MgLu$_2$SiO$_6$ [R$\bar{3}$, no. 148] / GGA-PBEsol / shear modulus (Hill average) 74.39 GPa / Young's modulus (Hill average) 192.9 GPa / elastic constant C11 321.1 GPa / elastic constant C12 127.7 GPa / elastic constant C13 57.99 GPa
Ca$_5$N$_2$Se$_2$ [C2/m, no. 12], at T = 300 K / r²SCAN / lattice thermal conductivity 2.1 W/(m K) / isotopically pure lattice thermal conductivity 2.1 W/(m K) / lattice thermal conductivity in 100 nm grains 1.5 W/(m K) / lattice thermal diffusivity 1.2 mm²/s / isochoric heat capacity 1.72 MJ/(m³ K) / heat capacity weighted anharmonic linewidth percent of frequency 7.2
Tl$_4$NpO$_5$ [I4/m, no. 87] / r²SCAN+U / formation energy -1.7 eV/atom
film of largely disordered NiY on ZrO$_2$, with 7 O/nm² at the interface / r²SCAN (remark: a learned potential made the glass) / work function of the parted electrode 3.160 eV